| crystal | symmetry | method | result |
|---|---|---|---|
| CaMg6Pt3 | P-6m2 | r2SCAN | unit cell volume (10 atoms) 205.7 Å³ |
| Pb2Sn2N3F3 | Pmmm | PBE | unit cell volume 152.9 Å³; number of atoms in the cell 10 |
| SbAs (antimony arsenide) | R3m | revPBE+D3 | unit cell volume (hexagonal axes, 6 atoms) 145.0 Å³ |
| RuO4 | I-42m | r²SCAN+D3(BJ) | unit cell volume (Z = 2) 148.2 Å³ |
| Na5LiBi2 | R3m | r²SCAN+rVV10 | unit cell volume (hexagonal axes) 613.4 Å³; number of formula units Z 3 |
| ordered Rb0.5K0.5Te0.5Se0.5 | P3m1 | PET-OMat-S (machine-learned potential) | unit cell volume 169.9 Å³; number of atoms in the cell 4; volume per atom 42.48 Å³ |
| Sn6CO2 | P-31m | mBEEF | unit cell volume 180.2 Å³; number of atoms in the cell 9 |
| Co3RhSi2 | Pmn21 | r2SCAN | unit cell volume 135.4 Å³; number of formula units Z 2 |
| zinc-blende SiGe | - | LDA | unit cell volume 167.5 Å³; number of formula units Z 4 |
| 3R-LaCuO2 | - | SevenNet-0 (machine-learned potential) | unit cell volume (hexagonal axes) 219.6 Å³; number of atoms in the cell 12 |
| Ba2ZnAl | R3m | r2SCAN | unit cell volume (hexagonal axes) 493.6 Å³; number of formula units Z 3; volume per atom 41.13 Å³ |
| In3Al2Sb3As2 | Cm | HSE06 | unit cell volume (20 atoms) 594.5 Å³; volume per atom 29.73 Å³ |
| SrZnIn2Sn | I4mm | r2SCAN | unit cell volume (Z = 2) 265.6 Å³; volume per atom 26.56 Å³ |
| MnP-type PtGe | Pnma | PBEsol | unit cell volume (8 atoms) 129.4 Å³ |
| BaCaCuN | Cmcm | r2SCAN | unit cell volume (16 atoms) 375.1 Å³; volume per atom 23.44 Å³ |
| ZrPdNiGe | F-43m | HSE06 | unit cell volume 243.8 Å³; number of formula units Z 4 |